{"formula": "hexagonal BN(0001) covered by CuMnAs(100)", "xc": "r2SCAN+rVV10", "minimum interfacial distance [Å]": 3.21, "interfacial dipole energy [eV]": 0.65}
{"formula": "BaS3(001) covered by Sc4C3(100)", "xc": "r2SCAN+rVV10", "minimum interfacial distance [Å]": 1.71}
{"formula": "Sr2Ge(001) covered by PdAs2(111)", "xc": "r2SCAN+rVV10", "minimum interfacial distance [Å]": 2.43, "interfacial dipole energy [eV]": 2.13}
{"formula": "Ba2ZrS4(001) covered by LiPd(0001)", "xc": "r2SCAN+rVV10", "minimum interfacial distance [Å]": 2.43, "interfacial dipole energy [eV]": 1.78}